r2SCAN+U gives SrMn2F6 in P-31m an average on-site harmonic force constant for strontium of 120 N/m, an average on-site harmonic force constant for manganese of 176 N/m and an average on-site harmonic force constant for fluorine of 84 N/m.

r2SCAN predicts that ordered In0.75Ga0.25N in Cm (evaluated at temperature T = 300 K) has a phononic part of the thermal conductivity for heat flow along the crystallographic a axis of 54 W/(m K), a κL along b of 63 W/(m K) and a lattice thermal conductivity along [001] of 56 W/(m K).

r2SCAN+rVV10 predicts that Pm-3m ErMg(100) on P63/mmc Ru(10-10), fit 2 has a work of separation W_sep of 4.25 J/m², a shortest interatomic distance across the interface of 2.51 Å and a CPD of -1.75 eV.

SCAN+rVV10 gives Mg2SiS4 in P-3m1 (-1% uniaxial strain along [11-20]) an electron band mass of 0.33 m_e.

r2SCAN+rVV10 predicts that C16H20Co3N14O12 in P-1 has a net magnetization of 0.17 T.

r2SCAN gives sodium azide in R-3m a principal component of the electric field gradient at the sodium site of 0.188 ×10²¹ V/m², a quadrupole asymmetry parameter for sodium of 0.00, a Na NQCC (absolute value) of 0.472 MHz and a highest ν_NQR(Na) of 0.236 MHz.

r2SCAN gives LiNbSiO5 in C2/c an energy above the convex hull of 11 meV per atom, a cohesive energy of 6.23 eV/atom and a mass density of 3.60 g/cm³.

r2SCAN with the coupling to phonons gives Sc3As2S in Immm a Sommerfeld coefficient γ (r2SCAN, SOC-corrected where applicable) of 4.87 mJ/(mol K²).

r2SCAN+rVV10 gives Al3AsSb2 in I-4m2 (-3% [001] uniaxial strain) a strain energy Es of 4.685 meV per atom and a uniaxial stress (tension positive) of -1.778 GPa.

r2SCAN predicts that CsTlRuF6 in Imm2 has a conduction-band density-of-states effective mass of 21 m_e, an effective density of states at the conduction band edge at room temperature of 2.5e+21 cm^-3, an energy difference from the first conduction band to the next with the same spin of 0.00 eV, a density of states effective mass of holes of 24 m_e, a Nv at room temperature of 2.9e+21 cm^-3 and an E(VB) − E(VB−1) in the spin channel of the valence-band maximum of 0.02 eV.

r2SCAN gives Sr5Cu2O8 in I4/mmm an rms displacement of Sr along c at 298 K of 0.092 Å, an rms vibrational amplitude of strontium in a direction perpendicular to c at 298 K of 0.085 Å, an rms displacement of Cu along c at 298 K of 0.073 Å, an rms vibrational amplitude of copper in a direction perpendicular to c at 298 K of 0.067 Å, an rms displacement of O along c at 298 K of 0.091 Å and an rms vibrational amplitude of oxygen in a direction perpendicular to c at 298 K of 0.082 Å.

r2SCAN gives Tm2Au in Pnma a free-carrier plasma energy without interband screening of 2.38 eV, a lowest principal unscreened plasma frequency of 2.20 eV, a lowest volume plasmon energy Ep of 13.85 eV, a plasmonic quality factor −ε1/ε2 at 633 nm of 0.02, a percentage of solar radiation absorbed by an opaque slab of 48 % and a T_lum (film thickness 10 nm) of 27 %.